DFT results

We ran RPBE on the (103) surface of BaPdGa2Ge (space group I4mm) and found that its DFT-RPBE adsorption energy E_ads of H is -0.22 eV, its ΔE_OH* (RPBE) is -0.97 eV and its DFT-RPBE adsorption energy of atomic hydrogen minus that of OH is 0.75 eV.